First-principles data

Within r2SCAN, the Cu 2p level in Cu2SnTe3 [Imm2] (reference: copper, in space group 225) is found to have a binding energy from the Fermi level of 932.95 eV, a binding energy shift of 0.25 eV, an initial state part of the shift of -0.46 eV and a screening part of the shift of 0.71 eV.
Within r2SCAN, the C 1s level in Zr8C3N2 [C2/m] (reference: graphite, in space group 194) is found to have a binding energy from the Fermi level of 281.99 eV, a binding energy shift of -2.41 eV, an initial state part of the shift of -1.16 eV and a screening part of the shift of -1.25 eV.
The Nb 3d core level of Sr4Nb3VO12 [Im-3m] (reference: niobium, in space group 229) was studied in r2SCAN, where its binding energy from the Fermi level equals 205.08 eV, its binding energy shift equals 2.78 eV, its initial state part of the shift equals 3.17 eV and its screening part of the shift equals -0.40 eV.
Within r2SCAN, the Ta 4f level in AlTa7N8 [Fm-3m] (reference: tantalum, in space group 229) is found to have a binding energy from the Fermi level of 23.85 eV, a binding energy shift of 2.25 eV, an initial state part of the shift of 2.33 eV and a screening part of the shift of -0.08 eV.